DFT (r2SCAN) predicts that YPt4Al in Cmmm, orthorhombic has an E_above_hull of 42 meV atom⁻¹, a cohesion energy of 6.14 eV atom⁻¹, a DOS at E_F of 0.30 per eV per atom, an unrenormalised electronic heat capacity coefficient of 4.26 mJ/(mol K²), a crystal density of 14.15 g cm⁻³ and a ΔE_f with SOC of -1.041 eV atom⁻¹.

DFT (r2SCAN) predicts that Hf27P16 in Immm, orthorhombic has an E_above_hull of 19 meV atom⁻¹, a cohesion energy of 6.43 eV atom⁻¹, a DOS at E_F of 0.41 per eV per atom, an unrenormalised electronic heat capacity coefficient of 41.3 mJ/(mol K²), a crystal density of 11.68 g cm⁻³ and a ΔE_f with SOC of -1.176 eV atom⁻¹.

DFT (r2SCAN) predicts that FeNi in Pmmn, orthorhombic has an E_above_hull of 62 meV atom⁻¹, a cohesion energy of 4.70 eV atom⁻¹, a DOS at E_F of 0.68 per eV per atom, an unrenormalised electronic heat capacity coefficient of 3.22 mJ/(mol K²) and a crystal density of 8.45 g cm⁻³. As measured, FeNi (tetrataenite, P4/mmm) has a density of 8.275 g/cm³ (calculated from cell).

DFT (r2SCAN) predicts that Th6C3N2H in C2/m, monoclinic has an E_above_hull of 11 meV atom⁻¹, a cohesion energy of 6.76 eV atom⁻¹, a DOS at E_F of 0.42 per eV per atom, an unrenormalised electronic heat capacity coefficient of 11.8 mJ/(mol K²), a crystal density of 11.05 g cm⁻³ and a ΔE_f with SOC of -0.898 eV atom⁻¹.

DFT (r2SCAN) predicts that K2Pd2US4 in C2/m, monoclinic has an E_above_hull of 47 meV atom⁻¹, a cohesion energy of 4.26 eV atom⁻¹, a DOS at E_F of 0.19 per eV per atom, an unrenormalised electronic heat capacity coefficient of 3.96 mJ/(mol K²), a crystal density of 5.30 g cm⁻³ and a ΔE_f with SOC of -1.249 eV atom⁻¹.

DFT (r2SCAN) gives CaAgAl4 in C2/m an E_above_hull of 101 meV atom⁻¹, a cohesion energy of 3.37 eV atom⁻¹, a DOS at E_F of 0.37 per eV per atom, an unrenormalised electronic heat capacity coefficient of 5.22 mJ/(mol K²) and a crystal density of 3.53 g cm⁻³.

DFT (r2SCAN) gives La3Ag3Au2 in P-62m, hexagonal an E_above_hull of 49 meV atom⁻¹, a cohesion energy of 3.95 eV atom⁻¹, a DOS at E_F of 0.76 per eV per atom, an unrenormalised electronic heat capacity coefficient of 14.24 mJ/(mol K²), a crystal density of 9.22 g cm⁻³ and a ΔE_f with SOC of -0.554 eV atom⁻¹.

DFT (r2SCAN) gives Ag2Au8In3 in C2/m an E_above_hull of 74 meV atom⁻¹, a cohesion energy of 3.19 eV atom⁻¹, a DOS at E_F of 0.33 per eV per atom, an unrenormalised electronic heat capacity coefficient of 10.1 mJ/(mol K²), a crystal density of 14.24 g cm⁻³ and a ΔE_f with SOC of -0.084 eV atom⁻¹.

DFT (r2SCAN) gives CaB4 in P4/mbm, tetragonal an E_above_hull of 0.0 meV atom⁻¹, a cohesion energy of 5.84 eV atom⁻¹, a DOS at E_F of 0.13 per eV per atom, an unrenormalised electronic heat capacity coefficient of 1.55 mJ/(mol K²) and a crystal density of 2.65 g cm⁻³.

DFT (r2SCAN) gives Mo2Mn4Al3C3 in C2/c an E_above_hull of 67 meV atom⁻¹, a cohesion energy of 4.98 eV atom⁻¹, a DOS at E_F of 0.52 per eV per atom, an unrenormalised electronic heat capacity coefficient of 14.8 mJ/(mol K²) and a crystal density of 6.14 g cm⁻³.

DFT (r2SCAN) predicts that ZrAuGaAl in Pmmm has an E_above_hull of 46 meV atom⁻¹, a cohesion energy of 4.47 eV atom⁻¹, a DOS at E_F of 0.38 per eV per atom, an unrenormalised electronic heat capacity coefficient of 3.56 mJ/(mol K²), a crystal density of 9.17 g cm⁻³ and a ΔE_f with SOC of -0.595 eV atom⁻¹.

DFT (r2SCAN) predicts that VPdPt14 in P4/mmm has an E_above_hull of 18 meV atom⁻¹, a cohesion energy of 5.67 eV atom⁻¹, a DOS at E_F of 1.37 per eV per atom, an unrenormalised electronic heat capacity coefficient of 51.7 mJ/(mol K²), a crystal density of 19.83 g cm⁻³ and a ΔE_f with SOC of -0.149 eV atom⁻¹.

DFT (r2SCAN) gives ZnAl in Cm, monoclinic an E_above_hull of 37 meV atom⁻¹, a cohesion energy of 2.49 eV atom⁻¹, a DOS at E_F of 0.32 per eV per atom, an unrenormalised electronic heat capacity coefficient of 1.50 mJ/(mol K²) and a crystal density of 5.02 g cm⁻³.

DFT (r2SCAN) predicts that Am2O2S in P-3m1, trigonal has an E_above_hull of 0.0 meV atom⁻¹, a cohesion energy of 5.58 eV atom⁻¹, a DOS at E_F of 0.52 per eV per atom, an unrenormalised electronic heat capacity coefficient of 6.20 mJ/(mol K²), a crystal density of 10.24 g cm⁻³ and a ΔE_f with SOC of -2.999 eV atom⁻¹.

DFT (r2SCAN) predicts that Sc7Zr3 in C2/m has an E_above_hull of 74 meV atom⁻¹, a cohesion energy of 4.46 eV atom⁻¹, a DOS at E_F of 1.16 per eV per atom, an unrenormalised electronic heat capacity coefficient of 27.3 mJ/(mol K²) and a crystal density of 4.04 g cm⁻³.

DFT (r2SCAN) gives Y3AsSe2 in Immm, orthorhombic an E_above_hull of 0.0 meV atom⁻¹, a cohesion energy of 5.38 eV atom⁻¹, a DOS at E_F of 0.39 per eV per atom, an unrenormalised electronic heat capacity coefficient of 5.58 mJ/(mol K²) and a crystal density of 5.71 g cm⁻³.